PdZnF₆(112̄0) slab (space group R3̄), 10.0 Å film / HSE06 / surface ionisation energy 10.3 eV
NaTmS₂(101̄4) slab (space group R3̄m), terminated by S over NaTm, from the bulk band edges / HSE06 (remark: 4f levels left out) / surface ionisation energy 5.8 eV
Ba(NO3)Cl (space group Pnma), (100) surface, ending in Ba over O, from the bulk band edges / r²SCAN / surface ionisation energy 7.7 eV
Sr₃ZnCoO₆(001) slab (space group C2/c), terminated by O over SrZn, from the bulk band edges / HSE06 / surface ionisation energy 5.2 eV
BaSrTa₂O₇(011) slab (space group Immm), terminated by a half layer of Sr over 2 O, from the bulk band edges / HSE06 / surface ionisation energy 6.8 eV
CuAlTeSe (space group Cc), (110) surface, ending in Cu over Te and Cu, from the bulk band edges / HSE06 / surface ionisation energy 5.5 eV
stannite-type Cu₂CoSnS₄(001) slab, terminated by a half layer of Cu over 2 S, from the bulk band edges / r²SCAN / surface ionisation energy 5.1 eV
MgNi3O7 (space group P-1), (001) surface, no spin / r²SCAN / surface ionisation energy 6.2 eV
Fr₂SnI₄(100) slab (space group I4/mmm), 9.2 Å film / PBEsol / surface ionisation energy 4.6 eV
CaTiSiO5 (space group C2/c), (100) surface, ending in O over O and CaTiSiO, from the bulk band edges / HSE06 / surface ionisation energy 8.2 eV
BaMgCoF₆(111) slab (space group C2/c), terminated by F over F and Co, from the bulk band edges / HSE06 / surface ionisation energy 6.7 eV
Cu₃Sn(PO₄)₄(100) slab (space group Pm), terminated by 3 O over O, from the bulk band edges / r²SCAN / surface ionisation energy 7.5 eV
Sb₂O₅(201̄) slab (space group C2/c), terminated by O (out of 3 O) over a half layer of Sb, O, 2 O (out of 3 O) and O, from the bulk band edges / HSE06 (remark: The electron affinity lies outside the usual range, so it may be wrong) / surface ionisation energy 11.5 eV
Cu₂GaAlTe₄(101) slab (space group I4̄), terminated by Te over Ga, from the bulk band edges / HSE06 / surface ionisation energy 5.3 eV
LiYSiO4 (space group P21/c), (12-1) surface, ending in Li over O, O, 2 O, 2 O, O, O and LiY2Si2, from the bulk band edges / HSE06 / surface ionisation energy 7.6 eV
Cs₂CdSn(001) slab (space group P4₂/m) / r2SCAN+rVV10 / surface ionisation energy 1.7 eV
Sr₄Bi₂O(101) slab (space group I4/mmm), terminated by SrO over Sr, from the bulk band edges / HSE06 / surface ionisation energy 2.3 eV
PdGeSeS₂(201̄) slab (space group C2/m), terminated by Se over Pd, from the bulk band edges / r2SCAN+rVV10 / surface ionisation energy 5.9 eV
trigonal Se (space group P3121), (10-10) surface, ending in Se over Se and Se, from the bulk band edges / r2SCAN+rVV10 / surface ionisation energy 5.3 eV; vs measured: Se (P3121): surface ionisation energy 6 eV (photoemission threshold)
AgInI₂(211) slab (space group I4/mcm) / r²SCAN / surface ionisation energy 5.6 eV
SnSb₂Te₄(101̄10) slab (space group R3̄m), terminated by Te over Sb, from the bulk band edges / HSE06 / surface ionisation energy 4.5 eV
KAuO2 (space group Cmcm), (100) surface, 4.3 Å film / r2SCAN+D4 / surface ionisation energy 3.7 eV
Rb4MgBr6 (space group R-3c), (11-20) surface / r2SCAN+rVV10 / surface ionisation energy 5.9 eV
Mg₂HgZn₂Se₅(1110) slab (space group I4̄m2), terminated by Mg₂HgZn₂Se₅ over Mg₂HgZn₂Se₅, from the bulk band edges / r2SCAN+rVV10 / surface ionisation energy 5.8 eV
AgCuTiTe₃(201̄) slab (space group C2/m) / r²SCAN / surface ionisation energy 5.0 eV
KBaPO₄(100) slab (space group Pnma), terminated by Ba over O, from the bulk band edges / r²SCAN / surface ionisation energy 4.2 eV
BSe, sheet / r2SCAN+D3(BJ) / ionisation energy 5.9 eV
KAgSe(110) slab (space group P4/nmm), terminated by a half layer of Ag over KSe, from the bulk band edges / HSE06 / surface ionisation energy 4.3 eV
Mg(NO₃)₂(111) slab (space group Pa3̄), terminated by 3 O over N₃O₃, from the bulk band edges / r²SCAN / surface ionisation energy 8.4 eV
Ag₂VF₆(001) slab (space group P4₂/mnm), terminated by Ag over 2 F, from the bulk band edges / HSE06 / surface ionisation energy 7.0 eV
double perovskite Ba₂MgMoO₆(100) slab, terminated by a half layer of Ba over O, from the bulk band edges / HSE06 / surface ionisation energy 4.9 eV
Na₂AgAsS₄(100) slab (space group I4̄), 3.5 Å film / LDA / surface ionisation energy 6.1 eV